| Crystal | Symmetry | Functional | Maximum p-type thermoelectric figure of merit at 600 K (κ$_L$ scaled from 300 K) |
|---|---|---|---|
| chalcopyrite copper aluminum disulfide | I-42d, No. 122 | derived from AMSET without the carriers' screening of phonons (r²SCAN's bands fitted to HSE06's, with spin-orbit coupling), and from the phonons' Boltzmann equation (r²SCAN) | 0.217 |